Computed values

## NbMoAl2 [P4mm, #99]
DFT-LDA results
unit cell volume (4 atoms): 63.09 Å³

## Au2PdBi [P4/mmm, #123]
DFT (PBEsol) results
unit cell volume (Z = 1): 75.27 Å³
volume per atom: 18.82 Å³

## Cd3HgZn2Se6 [P1, #1]
Stillinger-Weber (force field) results
unit cell volume (12 atoms): 312.2 Å³

## wurtzite magnesium telluride
PBEsol+SOC results
unit cell volume: 133.8 Å³
number of formula units Z: 2

## MnZrS4 [P2/m, #10]
r2SCAN+rVV10 results
unit cell volume (6 atoms): 122.6 Å³

## Ba3Fe2O6 [Imm2, #44]
r2SCAN meta-GGA results
unit cell volume: 342.3 Å³
number of formula units Z: 2

## Ti4AsN2S [P-6m2, #187]
MACE-MPA-0 (machine-learned potential) results
unit cell volume: 100.2 Å³
number of formula units Z: 1

## AgFe3Se5 [Cm, #8]
r2SCAN meta-GGA results
unit cell volume: 440.3 Å³
number of atoms in the cell: 18

## Ag3TeS3F [R3m]
r2SCAN meta-GGA results
unit cell volume (hexagonal axes, 24 atoms): 567.7 Å³

## TlInMnSnI6 [R3, #146]
DFT-LDA results
unit cell volume (hexagonal axes): 1091 Å³
number of atoms in the cell: 30

## triiron silicide (Fe3Si) [Pm-3n, #223]
PET-OMat-S (machine-learned potential) results
unit cell volume: 90.88 Å³
number of formula units Z: 2

## AlInTe2 [Cm, #8]
r2SCAN meta-GGA results
unit cell volume: 229.4 Å³
number of formula units Z: 2

## Nb2Pt [P4/nmm, #129]
mBEEF results
unit cell volume: 100.4 Å³
number of formula units Z: 2

## Sc4Ir3RhPt4Zn4 [P-43m, #215]
MACE-MPA-0 (machine-learned potential) results
unit cell volume (Z = 1): 249.3 Å³

## NiAgPd2Al2 [P3m1, #156]
HSE06 hybrid DFT results
unit cell volume (6 atoms): 85.12 Å³

## cesium ditungstate (Cs2W2O7) [P21212, #18]
r2SCAN+U+rVV10 results
unit cell volume: 363.7 Å³
number of formula units Z: 2